Crystal  Symmetry  Theory  Cell volume V (10 atoms) [Å³]
tetragonal Hf6O2TiZr  P4/mmm, #123  SevenNet-l3i5 (machine-learned potential)  176.7